crystal; symmetry; system; functional; remark; result
defect chalcopyrite HgGa2Se4; I-4; electrons; HSE06 with spin–orbit coupling; -; "(S²σ/τ)_max at T = 600 K subject to abs(S) ≥ 100 μV/K 4.4 ×10¹⁰ W/(m K² s); (S²σ/τ)_max at T = 900 K subject to abs(S) ≥ 100 μV/K 8.5 ×10¹⁰ W/(m K² s)"
SiO2; R-3, No. 148; free holes; r2SCAN with spin–orbit coupling; The holes are so heavy that they may hop rather than move in bands, which the calculation assumes; "largest ratio of power factor to scattering time at room temperature 7.9 ×10¹⁰ W/(m K² s); largest ratio of power factor to scattering time at 600 K 9.2 ×10¹⁰ W/(m K² s); largest ratio of power factor to scattering time at 900 K 10 ×10¹⁰ W/(m K² s)"
Cd2SnSiAs4; I-4, No. 82; electron carriers; r2SCAN with spin–orbit coupling; The undoped crystal's own electrons and holes change the coefficient by 10 μV/K or more up to 10¹⁸ per cm³ at 900 K, and the second set's often at heavier doping and lower temperature too. Those values hang on the gap, and on giving electrons and holes the same relaxation time. r2SCAN usually makes a gap too narrow. HSE06 gives these bands a gap of 0.89 eV; "largest ratio of power factor to scattering time at room temperature 0.82 ×10¹⁰ W/(m K² s); largest ratio of power factor to scattering time at 600 K 2.3 ×10¹⁰ W/(m K² s); largest ratio of power factor to scattering time at 900 K 7.1 ×10¹⁰ W/(m K² s)"
Sr3CaHf4O12; Pm; electrons; r2SCAN with spin–orbit coupling; -; "(S²σ/τ)_max at room temperature subject to abs(S) ≥ 100 μV/K 6.3 ×10¹⁰ W/(m K² s); (S²σ/τ)_max at T = 600 K subject to abs(S) ≥ 100 μV/K 27 ×10¹⁰ W/(m K² s)"
Cd4BeTe5; I-4; holes; HSE06 with spin–orbit coupling; -; "largest ratio of power factor to scattering time at room temperature 5.8 ×10¹⁰ W/(m K² s); largest ratio of power factor to scattering time at 600 K 16 ×10¹⁰ W/(m K² s); largest ratio of power factor to scattering time at 900 K 29 ×10¹⁰ W/(m K² s)"
NdCuW2O8; P-1; electrons; hybrid DFT (HSE06); -; "largest ratio of power factor to scattering time at room temperature 8.4 ×10¹⁰ W/(m K² s); largest ratio of power factor to scattering time at 600 K 19 ×10¹⁰ W/(m K² s); largest ratio of power factor to scattering time at 900 K 26 ×10¹⁰ W/(m K² s)"
ordered CaSe0.75S0.25; P4/mmm, No. 123; electron carriers; HSE06 with spin–orbit coupling; -; "largest ratio of power factor to scattering time at room temperature 10 ×10¹⁰ W/(m K² s); largest ratio of power factor to scattering time at 600 K 28 ×10¹⁰ W/(m K² s); largest ratio of power factor to scattering time at 900 K 51 ×10¹⁰ W/(m K² s)"
ZrGeTe4; Cmc21; holes; HSE06 with spin–orbit coupling; -; "largest ratio of power factor to scattering time at room temperature 4.8 ×10¹⁰ W/(m K² s); largest ratio of power factor to scattering time at 600 K 13 ×10¹⁰ W/(m K² s); largest ratio of power factor to scattering time at 900 K 21 ×10¹⁰ W/(m K² s)"
cubic HgF2; -; free holes; HSE06 with spin–orbit coupling; -; "largest ratio of power factor to scattering time at room temperature 13 ×10¹⁰ W/(m K² s); largest ratio of power factor to scattering time at 600 K 30 ×10¹⁰ W/(m K² s); largest ratio of power factor to scattering time at 900 K 34 ×10¹⁰ W/(m K² s)"
CaIn2; P6_3/mmc, No. 194; free holes; r2SCAN with spin–orbit coupling; The undoped crystal's own electrons and holes change the coefficient by 10 μV/K or more up to 10²⁰ per cm³ at 300 K, up to 10²¹ at 600 K and up to 10²¹ at 900 K, and the second set's often at heavier doping and lower temperature too. Those values, of which some even have their sign reversed, hang on the overlap, and on giving electrons and holes the same relaxation time. r2SCAN can close a real gap. HSE06 gives these bands no gap; "largest ratio of power factor to scattering time at room temperature 1.3 ×10¹⁰ W/(m K² s); largest ratio of power factor to scattering time at 600 K 3.3 ×10¹⁰ W/(m K² s); largest ratio of power factor to scattering time at 900 K 4.6 ×10¹⁰ W/(m K² s)"
BeSiAsP; I2_12_12_1, No. 24; electron carriers; r2SCAN with spin–orbit coupling; -; "largest ratio of power factor to scattering time at room temperature 6.4 ×10¹⁰ W/(m K² s); largest ratio of power factor to scattering time at 600 K 24 ×10¹⁰ W/(m K² s); largest ratio of power factor to scattering time at 900 K 48 ×10¹⁰ W/(m K² s)"
BaCaGeS4; P2_1/m, No. 11; free holes; r2SCAN with spin–orbit coupling; -; "largest ratio of power factor to scattering time at room temperature 11 ×10¹⁰ W/(m K² s); largest ratio of power factor to scattering time at 600 K 20 ×10¹⁰ W/(m K² s); largest ratio of power factor to scattering time at 900 K 28 ×10¹⁰ W/(m K² s)"